Simulation summary

Crystal  Symmetry  Theory  Result  experiment
AlSiTe<sub>3</sub>  P-31m  r2SCAN+rVV10  vibrational entropy (50 K) 27.5 J/(mol K); vibrational entropy (100 K) 71.5 J/(mol K); vibrational entropy (200 K) 137.0 J/(mol K); vibrational entropy (298 K) 181.5 J/(mol K); vibrational entropy (600 K) 265.0 J/(mol K); vibrational entropy (1000 K) 328.0 J/(mol K)  -
low quartz (SiO<sub>2</sub>)  -  r2SCAN  thermal expansion coefficient across the c axis at 300 K 12.45 10⁻⁶/K; mean Grüneisen parameter at 300 K 0.641; heat capacity at constant pressure at 300 K 44.37 J/(mol K); entropy at 298.15 K 41.64 J/(mol K)  linear thermal expansion coefficient 13 10⁻⁶/K (quartz, single crystal, in the basal plane, 298 K), Grüneisen parameter 0.69 (α-quartz, single crystal, 298 K), heat capacity 44.4 J/(mol K) (quartz, 300 K, constant stress), standard entropy 41.84 J/(mol K) (alpha, 298 K)